r2SCAN predicts that cubic BaSnO₃ has an energy separation ΔE to the next valence band of 0.00 eV.